Computed values

r²SCAN run on tetragonal lithium indium oxide (LiInO2) (I41/amd) finished: static k value = 21.8
LDA run on zinc-blende cadmium sulfide (remark: doubtful) finished: static k value = 9.7; vs experiment: CdS (P63mc): static permittivity 9.53 (compressional-mode transducer orientation)